Computed values

Task: estimate the r²SCAN+U, with HSE06's ε∞ result for YCrB2O6 in #148.
Answer: highest Γ-point phonon frequency including LO–TO splitting 1390 cm^-1 and Pekar factor 1/ε∞ − 1/ε_0 0.1937